{"formula": "ordered SbTe0.5S2.5", "sg": "Cmcm", "case": "conduction-band electrons", "xc": "HSE06+SOC", "Seebeck coefficient at 600 K (doping 1e+18 per cm³) [μV/K]": -523, "Seebeck coefficient at 600 K (doping 1e+19 per cm³) [μV/K]": -340, "Seebeck coefficient at 600 K (doping 1e+20 per cm³) [μV/K]": -155, "Seebeck coefficient at 600 K (doping 1e+21 per cm³) [μV/K]": -10}
{"formula": "Cs3Ag3Bi2", "sg": "R-3m", "xc": "DFT-HSE06", "computed least direct gap [eV]": 1.87, "computed band gap with spin-orbit coupling [eV]": 1.42}
{"formula": "Ga2Al", "sg": "P4/mmm", "xc": "DFT-r2SCAN", "states at the Fermi level per eV per atom of its element (Ga 4s)": 0.10, "states at the Fermi level per eV per atom of its element (Ga 4p)": 0.35, "states at the Fermi level per eV per atom of its element (Al 3p)": 0.15}
{"formula": "Mg6ZnGa5", "sg": "Cmmm", "xc": "DFT-r2SCAN", "plasma frequency [eV]": 8.71, "rms Fermi velocity [×10⁵ m/s]": 12.8, "resistivity times mean free path [×10⁻¹⁶ Ω m²]": 8.78, "lowest plasma frequency [eV]": 8.40, "highest plasma frequency [eV]": 8.95, "resistivity times mean free path along best axis [×10⁻¹⁶ Ω m²]": 8.51}
{"formula": "Sc3Al3C2O5", "sg": "P6_3/mmc", "xc": "DFT-r2SCAN", "bulk modulus [GPa]": 195}
{"formula": "Zr5Sb4", "sg": "P6_3/mcm", "xc": "DFT-r2SCAN", "computed band gap with spin-orbit coupling [eV]": 0.00}
{"formula": "NaCo(CO3)(SO4)", "sg": "P1", "xc": "r2SCAN+U", "electrons per atom (filled shells, O 2p)": 4.8, "band centre from the valence band top (filled shells, O 2p) [eV]": -3.39}
{"formula": "C17H14Cl2O4", "sg": "P-1", "xc": "r2SCAN+rVV10", "mean electron effective mass [electron masses]": 6.50}
{"formula": "Nb6O13", "sg": "C2/m", "xc": "DFT-r2SCAN", "unscreened plasma energy of free electrons [eV]": 0.99, "least unscreened plasma energy over polarisations [eV]": 0.54, "lowest plasmon [eV]": 12.56, "sunlight absorbed by an opaque piece [%]": 76, "daylight through a 10 nm film [%]": 76, "width of hyperbolic range [eV]": 0.00}
{"formula": "Cr4SnS8", "sg": "F-43m", "xc": "DFT-r2SCAN", "mean phonon frequency [cm-1]": 244, "Debye temperature of the mean phonon frequency [K]": 469, "widest phonon gap [cm-1]": 10, "zero point energy [meV/atom]": 45.4, "isochoric specific heat at 298 K [J/(g K)]": 0.489}
{"formula": "ordered CuAlTe1.5Se0.5", "sg": "C2", "case": "Cu-on-Al antisite (Cu(Al)), in the growth limit that most favours this defect", "xc": "r2SCAN+rVV10 with HSE06 band edges", "remark": "further charges may be stable", "formation energy with Fermi level at valence band top (charge -2) [eV]": 2.22}
{"formula": "CrPd2Ag", "sg": "P4/mmm", "xc": "DFT-r2SCAN", "states at the Fermi level per eV per atom of its element (Cr 3d)": 1.00, "states at the Fermi level per eV per atom of its element (Pd 4d)": 0.43, "states at the Fermi level per eV per atom of its element (Ag 4d)": 0.064}
{"formula": "digallium pentatelluride (Ga2Te5)", "sg": "Cc", "xc": "r2SCAN+SOC", "remark": "The undoped crystal's own electrons and holes change the coefficient by 10 μV/K or more up to 10¹⁹ per cm³ at 900 K, and the second set's often at heavier doping and lower temperature too. Those values hang on the gap, and on giving electrons and holes the same relaxation time. r2SCAN usually makes a gap too narrow. HSE06 gives these bands a gap of 1.11 eV", "undoped Seebeck coefficient (600 K) [μV/K]": -173, "undoped Seebeck coefficient (900 K) [μV/K]": -120}
{"formula": "Cs3Fe2Br9", "sg": "P6_3/mmc", "xc": "r2SCAN+U+rVV10", "mean phonon frequency (Cs) [cm-1]": 53, "mean phonon frequency (Fe) [cm-1]": 176, "mean phonon frequency (Br) [cm-1]": 99}
{"formula": "Ta4PtNi", "sg": "P4/mcc", "case": "(101) facet, 5.9 Å thick layer", "xc": "DFT-PBEsol", "density of states within about 0.2 eV of the Fermi level [states/eV per atom]": 1.094}
{"formula": "K2Pd2USe4", "sg": "C2/m", "case": "calculated at 300 K", "xc": "r2SCAN+rVV10", "median free path (heat carriers) [nm]": 24, "median speed (heat carriers) [km/s]": 1.7, "median lifetime (heat carriers) [ps]": 13}
{"formula": "La3Mg2Ag", "sg": "Cmmm", "xc": "DFT-r2SCAN", "mean Bader charge (La) [e]": 0.86, "mean Bader charge (Mg) [e]": -0.51, "mean Bader charge (Ag) [e]": -1.54}
{"formula": "RbNp2F8", "sg": "C2/m", "xc": "r2SCAN+U", "formation energy [eV per atom]": -3.91}
{"formula": "AuAl8", "sg": "I4/mmm", "xc": "DFT-r2SCAN", "density of states within about 0.2 eV of the Fermi level [states/eV per atom]": 0.308}
{"formula": "KBOC (K3B6O10Cl)", "sg": "R3m", "xc": "DFT-r2SCAN", "elastic constant (C11) [GPa]": 132, "elastic constant (C12) [GPa]": 27.4, "elastic constant (C13) [GPa]": 40.1, "elastic constant (C33) [GPa]": 60.7, "elastic constant (C44) [GPa]": 41.9, "elastic constant (C14) [GPa]": 18.4}
{"formula": "Ti3Mn", "sg": "Cmcm", "xc": "DFT-r2SCAN", "interband ε2 (0.5 eV)": 61, "interband ε2 (0.75 eV)": 46, "interband ε2 (1 eV)": 36, "interband ε2 (1.25 eV)": 26, "interband ε2 (1.5 eV)": 21, "interband ε2 (2 eV)": 16}
{"formula": "BaCu4Sn2", "sg": "I4/mcm", "xc": "DFT-r2SCAN", "elastic constant (C11) [GPa]": 138, "elastic constant (C12) [GPa]": 39.5, "elastic constant (C13) [GPa]": 43.8, "elastic constant (C33) [GPa]": 175, "elastic constant (C44) [GPa]": 33.2, "elastic constant (C66) [GPa]": 19.2}
{"formula": "silver indium tungsten oxide (AgInW2O8)", "sg": "P2/c", "case": "vacancy on the O sublattice (V(O)), Wyckoff position 4g (0.15, 0.13, 0.62), chemical potential limit giving the lowest defect formation energy", "xc": "r2SCAN with HSE06 band edges", "formation energy with Fermi level in mid gap [eV]": 2.88}
{"formula": "K2AgSb", "sg": "Cmcm", "case": "calculated at 300 K", "xc": "r2SCAN+rVV10", "frequency below which heat is carried in 100 nm grains (50%) [cm-1]": 33, "frequency below which heat is carried in 100 nm grains (90%) [cm-1]": 105}
{"formula": "HfFeSn", "sg": "P-62m", "xc": "DFT-r2SCAN", "bulk modulus [GPa]": 124}
{"formula": "Pm-3m MgPd(110) on Ia-3 Mg3P2(110)", "xc": "r2SCAN+rVV10", "shortest distance across [Å]": 2.58, "interface dipole [eV]": 0.23}
{"formula": "MnGaGe", "sg": "P4/nmm", "case": "biaxially strained by +2% in the (001) plane, cell otherwise fixed", "xc": "SOGGA", "computed band gap [eV]": 0.00}
{"formula": "Au2Pd2SnSb", "sg": "I4mm", "xc": "DFT-r2SCAN", "volume [Å³ per atom]": 19.2}
{"formula": "La2PtSi3", "sg": "Fmmm", "xc": "DFT-r2SCAN", "states at the Fermi level [per eV per atom]": 0.62}
{"formula": "Ba2Ag2SbP", "sg": "P-6m2", "case": "electrons", "xc": "r2SCAN+SOC", "remark": "The undoped crystal's own electrons and holes change the coefficient by 10 μV/K or more up to 10¹⁸ per cm³ at 300 K, up to 10²⁰ at 600 K and up to 10²⁰ at 900 K, and the second set's often at heavier doping and lower temperature too. Those values, of which some even have their sign reversed, hang on the gap, and on giving electrons and holes the same relaxation time. r2SCAN usually makes a gap too narrow. HSE06 gives these bands a gap of 0.38 eV", "highest power factor over relaxation time (300 K) [×10¹⁰ W/(m K² s)]": 16, "highest power factor over relaxation time (600 K) [×10¹⁰ W/(m K² s)]": 54, "highest power factor over relaxation time (900 K) [×10¹⁰ W/(m K² s)]": 90}
{"formula": "Au3InO6", "sg": "R-3m", "case": "temperature: 900, bands: hse06, carriers: electrons, doping: 19", "xc": "strained cells' levels (r2SCAN, without spin-orbit coupling)", "electrons' deformation potential [eV]": 1.2}
{"formula": "CrTiMoO6", "sg": "P42nm", "xc": "r2SCAN+U and HSE06", "remark": "signs depend on the cell's orientation", "piezoelectric stress coefficient (e15) [C/m²]": 0.76, "piezoelectric stress coefficient (e31) [C/m²]": 0.51, "piezoelectric stress coefficient (e33) [C/m²]": 1.49}